Computed values

At the DFT (r2SCAN) level, Sc6SiS5 (space group C2/m) shows a volume of 18 Å^3/atom.
At the DFT (r2SCAN) level, LaPtSn3 (space group Cmmm) shows a L* value of 78, an a* value of 0.00, a CIELAB b* of 3 and a C* of 3.
At the DFT (r2SCAN) level, Sr2LaZn9 (space group R-3m) shows a spectral reflectance R(λ) at 450 nm of 59 %, a spectral reflectance R(λ) at 550 nm of 68 %, a spectral reflectance R(λ) at 633 nm of 73 % and a spectral reflectance R(λ) at 650 nm of 74 %.
At the DFT (PBEsol) level, Sr3Ga2Se6 (space group I4/mmm) shows a formation energy of -1.2 eV atom⁻¹.
According to DFT (r2SCAN), LaY6Sc (space group P4/mmm) has a fractional change in magnetic moment per fractional change in volume of 0.75 and a K of 37.3 GPa.
At the DFT (r2SCAN) level, NbTe3 (space group Cmcm) shows an electron-phonon interaction constant λel-ph of 0.49, a proportion of the total e-ph coupling strength λ carried by the three lowest-lying branches of 20 %, a superconducting transition temperature of 0.77 K, an anisotropic superconducting transition temperature of 0.82 K, a McMillan Tc of 0.90 K and a Tc (Allen-Dynes) of 0.92 K.
According to r2SCAN + SOC, Cs2RbH3 (space group P-3m1) has a valence-band spin-splitting energy of 0.00 meV, a spin-splitting coefficient αVB of 0.00 eV Å, a conduction-band spin splitting of 0.00 meV and a spin-splitting coefficient α for conduction electrons of 0.00 eV Å.
According to r2SCAN+rVV10, CsScUS5 (space group Cmcm) has a net spin moment of 0.0 Bohr magnetons per atom.
According to r2SCAN+rVV10 with HSE06 band edges, a hydrogen interstitial in Ba2Ge2Te5 (space group Pna2_1) (at the defect's most favorable μ limit) has a ΔEf(q = +1) with the Fermi energy at the VBM of 0.61 eV and a ΔEf(q = -1) with the Fermi energy at the VBM of 2.75 eV.
According to r2SCAN+U, PbInMoF6 (space group P-31c) has a formation energy of -2.4 eV atom⁻¹.
According to r2SCAN + SOC, electrons in CuAlGeS4 (space group I-4) has a highest power factor normalised by the relaxation time at 300 K with a Seebeck coefficient of magnitude no less than 100 microvolts per K of 5.5 ×10¹⁰ W/(m K² s).
At the DFT (r2SCAN) level, Sr2RuAuN (space group P4/mmm) shows a L* value of 77, an a* value of -1, a CIELAB b* of 9 and a C* of 9.
According to DFT (r2SCAN), CaZrNi2 (space group P4/mmm) has a magnitude of e²qQ/h at the Zr site of 32.1 MHz, a highest pure quadrupole resonance frequency of zirconium of 9.62 MHz, an electric field gradient Vzz at Ni of -4.58 ×10²¹ V/m², an EFG asymmetry parameter η at the Ni site of 0.00, a magnitude of e²qQ/h at the Ni site of 17.9 MHz and a highest pure quadrupole resonance frequency of nickel of 8.97 MHz.
At the DFT (PBEsol) level, KTlInTiCl6 (space group R3) (+1% (11-20) biaxial strain) shows a volume of 29 Å^3/atom.
According to DFT (LDA), tetradymite-type Sb2SeTe2 (sheared by +2.25% between the [1-100] and [0001] axes) has an energy difference ΔE with respect to the unstrained lattice of 1.264 meV atom⁻¹ and a shearing stress (τ) of 0.583 GPa.
According to mBEEF, Pd3Co (space group P6_3/mmc) (+0.75% (0001) biaxial strain) has a density of electronic states g(E) within roughly 0.2 eV on either side of the Fermi level of 1.103 states/eV per atom, a spin polarization near EF of -76.62 % and a maximum spin magnetic moment on a single atom of 2.274 μB. In the lab, unstrained Pd3Co (phase not stated) shows an ordered moment of 1.92 μB (for Co, neutron diffraction).
According to r2SCAN+rVV10, C20H10La2O18 (space group P-1) has a G of 17.7 GPa, a Young's modulus of 47.0 GPa, a Poisson's ratio of 0.33, a density ρ of 2.52 g cm⁻³, a K of 39.0 GPa and an elastic anisotropy (universal index) of 6.2.
According to DFT (r2SCAN), NbS (niobium monosulfide) (space group P-6m2) has a magnitude of e²qQ/h at the S site of 1.49 MHz and a highest pure quadrupole resonance frequency of sulfur of 0.743 MHz.
At the hybrid DFT (HSE06) level, RbMo(SO4)2 (space group P-3) shows a maximum absolute local magnetic moment on Mo (atomic-sphere integration) of 1.79 μB.
At the r2SCAN with HSE06 band edges level, Cr on Mg's site in MgAl2O4 (space group Cmcm) shows a (0/-1) CTL above the VBM of 6.63 eV and a (0/-1) CTL below the CBM of 0.48 eV.
According to DFT (r2SCAN), B4CO4 (space group I-4) has a static dielectric constant of 8.
According to MACE-MPA-0 (machine-learned potential), BaZn2Si (space group R3m) (remark: without LO-TO splitting) has a highest Γ-point phonon frequency of 238 1/cm.
According to hybrid DFT (HSE06), BaSrAgBi (space group F-43m) has a computed bandgap of 0.3 eV.
According to SevenNet-l3i5 (machine-learned potential), IrNiFe2Ag3 (space group Cm) has a formation energy of 0.3 eV atom⁻¹.
According to HSE06 + SOC, electrons in Ag2AlBO4 (space group I-4) has a thermoelectric power at 900 K and a carrier density of 1e+18 cm⁻³ of -522 uV/K, a thermoelectric power at 900 K and a carrier density of 1e+19 cm⁻³ of -326 uV/K and a thermoelectric power at 900 K and a carrier density of 1e+20 cm⁻³ of -146 uV/K.
At the DFT (r2SCAN) level, BaYF5 (space group P-1) shows an average QTAIM charge of Ba of 1.73 e, an average QTAIM charge of Y of 2.41 e and an average QTAIM charge of F of -0.83 e.
According to MS0, zircon-type lanthanum vanadate (+2.25% biaxial strain parallel to (001), zero out-of-plane strain) has a computed lowest direct bandgap of 3.596 eV.
According to DFT (r2SCAN), CaLa2Ga3 (space group P4/mmm) (uniaxial [001] strain of +2.4%) has a lowest zone-center optical phonon frequency (negative if imaginary) of 57.66 1/cm.
According to hybrid DFT (HSE06), TlCaErBr6 (space group P-31c) (remark: 4f levels left out) has a computed minimum vertical gap between the valence and conduction bands of 4.86 eV, a computed Eg^SOC of 4.43 eV and a computed minimum vertical band gap in the presence of SOC of 4.48 eV.
At the r2SCAN with HSE06 band edges level, a bismuth antisite on the strontium site in Sr2Bi2O7 (space group Imma) (position 4a, x/a = 0, y/b = 0, z/c = 0) shows a (+1/0) CTL below the CBM of 0.01 eV.
At the HSE06 + SOC level, AlAs/In0.125Al0.875As on GaP0.5Sb0.5(001) shows a conduction band offset (second layer relative to the first layer) of 0.095 eV, a valence band offset (first layer relative to the second layer) of -0.052 eV, a computed bandgap of the first layer of 1.822 eV and a computed bandgap of the second layer of 1.866 eV.
According to DFT (r2SCAN), Y3Ni7Rh2 (space group R-3m) has an unscreened plasma frequency of 2.74 eV, a r.m.s. Fermi speed of 2.06 ×10⁵ m/s, a resistivity–mean free path product (ρλ) of 16.2 ×10⁻¹⁶ Ω m², a lowest Drude plasma frequency of 2.62 eV, a max. plasma freq. of 2.80 eV and a product of resistivity and electron mean free path along the most favourable axis of 15.8 ×10⁻¹⁶ Ω m².